{"compound": "KNa₃Cu₄Mo₄N₈", "space_group": "I-4m2", "method": "PBE", "unit cell volume (40 atoms) [Å³]": 619.5, "volume per atom [Å³]": 15.49}
{"compound": "Sc₅Pb₃", "space_group": "P6₃/mcm", "method": "PBEsol", "volume of the conventional unit cell [Å³]": 377.1, "number of formula units Z": 2, "volume per atom [Å³]": 23.57}
{"compound": "ErRhGe", "space_group": "Pnma", "method": "r²SCAN", "unit cell volume [Å³]": 218.5, "number of formula units Z": 4, "volume per atom [Å³]": 18.21}
{"compound": "AuCu₃Sn₄", "space_group": "Pmma", "method": "vdW-DF-cx", "volume of the unit cell (Z = 2) [Å³]": 320.8}
{"compound": "CaMgTi₂O₆", "space_group": "C2/c", "method": "r²SCAN", "cell volume V [Å³]": 500.4, "number of atoms in the cell": 40}
{"compound": "NaHgBr3", "space_group": "P-1", "method": "r²SCAN+rVV10", "unit cell volume [Å³]": 299.4, "number of atoms in the cell": 10}
{"compound": "Sc₆SnSiO₂", "space_group": "Fm-3m", "method": "MACE-MPA-0 (machine-learned potential)", "unit cell volume [Å³]": 695.5, "number of formula units Z": 4}
{"compound": "Si₃C", "space_group": "P-3m1", "method": "CHGNet 0.3.0 (machine-learned potential)", "remark": "doubtful: it relaxed to a cell whose proportions differ from the given one's by over 8%", "unit cell volume [Å³]": 111.6, "number of atoms in the cell": 8}
{"compound": "CrSeI", "space_group": "P3m1", "method": "r²SCAN+rVV10", "unit cell volume (Z = 1) [Å³]": 77.31}
{"compound": "GaAl2P2Sb", "space_group": "I-4m2", "method": "PET-OMat-S (machine-learned potential)", "unit cell volume [Å³]": 284.8, "number of atoms in the cell": 12}
{"compound": "WTiO₄", "space_group": "Cmmm", "method": "PBEsol", "volume of the conventional unit cell (12 atoms) [Å³]": 129.2}
{"compound": "Cs₂LiCmI₆", "space_group": "Fm-3m", "method": "r²SCAN+rVV10", "unit cell volume (40 atoms) [Å³]": 1706}
{"compound": "Sc₅GaN₆", "space_group": "C2/m", "method": "PBEsol", "cell volume V [Å³]": 262.7, "number of atoms in the cell": 24}
{"compound": "YCu₉Ga₂", "space_group": "I4₁/amd", "method": "r²SCAN", "cell volume V [Å³]": 652.3, "number of atoms in the cell": 48}
{"compound": "Ti₂CN", "space_group": "P-3m1", "method": "PBE", "unit cell volume (4 atoms) [Å³]": 39.77}
{"compound": "RaSnO₃", "space_group": "P6₃/mmc", "method": "r²SCAN", "unit cell volume [Å³]": 313.2, "number of atoms in the cell": 20}
{"compound": "Mg₂YAg", "space_group": "F-43m", "method": "SevenNet-l3i5 (machine-learned potential)", "volume of the unit cell (Z = 4) [Å³]": 362.8, "volume per atom [Å³]": 22.67}
{"compound": "perovskite SrIrO3", "space_group": "Pnma", "method": "r²SCAN", "unit-cell volume [Å³]": 246.0, "number of atoms in the cell": 20}
{"compound": "LaY₄", "space_group": "I4/m", "method": "r²SCAN", "volume of the unit cell [Å³]": 343.9, "number of formula units Z": 2}
{"compound": "In₃Te₄", "space_group": "R-3m", "method": "LDA", "cell volume V (hexagonal axes, 21 atoms) [Å³]": 620.8}
{"compound": "SiTiC", "space_group": "Cmmm", "method": "PBEsol", "volume of the conventional unit cell [Å³]": 138.4, "number of formula units Z": 4}
{"compound": "TaNb₅N₆", "space_group": "P-6m2", "method": "r²SCAN", "unit cell volume [Å³]": 130.3, "number of atoms in the cell": 12}
{"compound": "WOsIr", "space_group": "Pnma", "method": "r²SCAN", "unit-cell volume (12 atoms) [Å³]": 175.3, "volume per atom [Å³]": 14.61}
{"compound": "VTiSe3Te", "space_group": "Pm", "method": "r²SCAN+D3(BJ)", "cell volume (6 atoms) [Å³]": 135.0}
{"compound": "Zr₃Ge₃N₈", "space_group": "R3", "method": "PBEsol", "cell volume V (hexagonal axes) [Å³]": 524.3, "number of atoms in the cell": 42}
{"compound": "Pt₅NiSn₅", "space_group": "P2₁/m", "method": "PBE", "cell volume [Å³]": 438.0, "number of atoms in the cell": 22}
{"compound": "Pb₄SSe₃", "space_group": "P4/mmm", "method": "r²SCAN", "conventional cell volume [Å³]": 230.4, "number of formula units Z": 1, "volume per atom [Å³]": 28.80}
{"compound": "Ni3SnGe", "space_group": "R-3m", "method": "r²SCAN", "unit-cell volume (hexagonal axes, 30 atoms) [Å³]": 423.0}
{"compound": "Au₄Cd₁₀As", "space_group": "R-3m", "method": "r²SCAN", "cell volume (hexagonal axes, 45 atoms) [Å³]": 1040}
{"compound": "Sr₂TeH₂", "space_group": "I4/mmm", "method": "r²SCAN", "cell volume V (Z = 2) [Å³]": 226.5}
{"compound": "delafossite silver aluminum oxide", "space_group": "R-3m", "method": "r²SCAN+rVV10", "unit cell volume (hexagonal axes) [Å³]": 130.9, "number of formula units Z": 3}
{"compound": "BaAgNiAl₅", "space_group": "C2/m", "method": "MACE-MPA-0 (machine-learned potential)", "unit cell volume (Z = 4) [Å³]": 629.3}